Q: What does r2SCAN give for GaCuPt3 (space group C2/c)?
A: The DOS at E_F is 0.42 per eV per atom.